First-principles data

compound & symmetry & theory & result \\
\hline
trigonal Pb3 S1 Te2 & P$\bar{3}$m1 & HSE & unit-cell volume (Z = 1) 190.2 Å³ \\
Mg3PtSi3Ge2 & P-62m & HSE & unit cell volume (9 atoms) 154.1 Å³ \\
GaInO3 & R-3 & r²SCAN & unit-cell volume (hexagonal axes, 30 atoms) 336.0 Å³ \\
monoclinic Cd1 Cu2 In2 S2 Se3 & Cm & PET-OMAD-S (machine-learned potential) & cell volume (20 atoms) 467.7 Å³; volume per atom 23.38 Å³ \\
rhombohedral P1 Y2 & R$\bar{3}$m & r²SCAN & volume of the conventional unit cell (hexagonal axes, Z = 3) 249.7 Å³; volume per atom 27.74 Å³ \\
orthorhombic Al1 Cu2 Sc2 & Immm & PET-OMat-S (machine-learned potential) & volume of the conventional unit cell (Z = 2) 172.8 Å³; volume per atom 17.28 Å³ \\
CaRh2B2 & I4/mmm & r²SCAN & conventional cell volume (Z = 2) 146.3 Å³ \\
LiAlPb2O6 & P-31m & GGA-PBEsol & unit cell volume (Z = 1) 113.8 Å³; volume per atom 11.38 Å³ \\